{"compound": "CdVO3Cl", "space_group": "Pnma", "method": "r²SCAN+rVV10", "minimum VB1–VB2 splitting over states near the VBM [eV]": 0.00, "minimum eigenvalue of the hole effective-mass tensor [mₑ]": 4.58, "hole effective mass in the heaviest direction [mₑ]": 8.57, "splitting between the spin-up and spin-down valence band maxima [eV]": 0.00, "vertical energy spacing from the valence band edge to the next band below [eV]": 0.11}